DFT results

* Y2S3 (space group P-3m1): r2SCAN unit cell volume 117.5 Å³, number of atoms in the cell 5
* trigonal Te (space group P3121): r2SCAN (remark: doubtful: it relaxed to a cell whose proportions differ from the given one's by over 8%) unit cell volume (3 atoms) 108.3 Å³
* RbZrFeAs2 (space group I-4m2): PBEsol unit cell volume (Z = 2) 252.9 Å³
* Ni3C (space group P6_322): PET-OMat-S (machine-learned potential) unit cell volume (Z = 2) 78.23 Å³
* PdPt3S8 (space group P-3m1): rVV10 unit cell volume (Z = 1) 227.4 Å³
* LiClF (space group I4/mmm): PET-MAD-S 1.6 (machine-learned potential) unit cell volume (Z = 4) 179.2 Å³
* CdIn2F4 (space group I4/mmm): r2SCAN+rVV10 unit cell volume 226.5 Å³, number of atoms in the cell 14
* Rb2FeO4 (space group Cmcm): PBEsol unit cell volume 546.8 Å³, number of atoms in the cell 28